At the r2SCAN, from the Fermi surface level, Y2TiNi3 (space group R-3m) shows a directionally averaged Drude plasma energy of 3.75 eV.

According to r2SCAN, from the Fermi surface, Mg2PbN (space group R-3m) has a directionally averaged Drude plasma energy of 5.90 eV.

At the r2SCAN, from the Fermi surface level, Ti3Ge (space group Cmcm) shows a directionally averaged Drude plasma energy of 1.79 eV.

According to r2SCAN+rVV10, from the Fermi surface, Y2PSe (space group P4/mmm) has a directionally averaged Drude plasma energy of 5.01 eV.

According to r2SCAN, from the Fermi surface, Ti2CdC MAX phase has a directionally averaged Drude plasma energy of 4.16 eV.

According to r2SCAN+D4, from the Fermi surface, Cd5Bi2 (space group R-3m) has a directionally averaged Drude plasma energy of 6.70 eV.

At the r2SCAN, from the Fermi surface level, PbTaS3 (space group Pnma) shows a directionally averaged Drude plasma energy of 2.15 eV.

At the r2SCAN, from the Fermi surface level, Ni3InSn2 (space group P6/mmm) shows a directionally averaged Drude plasma energy of 4.46 eV.